Calculated properties

Within PBEsol+SOC, cubic NaUO₃ (space group No. 221) (remark: another spin order may be lower) is found to have a net moment of 0.78 μB per formula unit.
Within HISS, tetragonal LaCoAs (space group No. 109) (remark: another spin order may be lower) is found to have a net moment of 1.00 μB per formula unit.